First-principles data

Within PBEsol, SrGe2Bi (P4/mmm, tetragonal) is found to have a bulk modulus of 52 GPa.